r²SCAN+rVV10 predicts that BaLa2Te3 (P-3m1) has a DOS(EF) of 0.47 per eV per atom.
r²SCAN+rVV10 predicts that Sn4Sb2AsSe (Fmm2) has a DOS(EF) of 0.31 per eV per atom.
DFT-r2SCAN predicts that hexagonal In3 Pt1 Si2 Y3 (P6̄2m, hexagonal) has a DOS(EF) of 0.48 per eV per atom.
r²SCAN+rVV10 gives orthorhombic Cl6 Gd4 Si1 (Pbam, orthorhombic) a DOS(EF) of 0.24 per eV per atom.